DFT results

CsCl-type CsBr by B3LYP → ΘD 112 K; vs experimental value: Debye temperature 125 K (from measurements near half the Debye temperature)